Calculated properties

Calculations on RhSnSbO6 (Cmmm) with r2SCAN yield a lattice thermal conductivity along a at 300 K by the Boltzmann equation in r2SCAN of 27.09 W/(m K), a lattice thermal conductivity along b at 300 K by the Boltzmann equation in r2SCAN of 33.81 W/(m K), a lattice thermal conductivity along c at 300 K by the Boltzmann equation in r2SCAN of 43.21 W/(m K), a free path beyond which half of the heat is carried at 300 K by the Boltzmann equation in r2SCAN of 91.5 nm, a mean lattice thermal conductivity with one isotope of each element at 300 K by the Boltzmann equation in r2SCAN of 35.66 W/(m K) and a share of the heat-carrying phonons' scattering that is by four-phonon collisions at 300 K by the Boltzmann equation in r2SCAN of 5.9 %.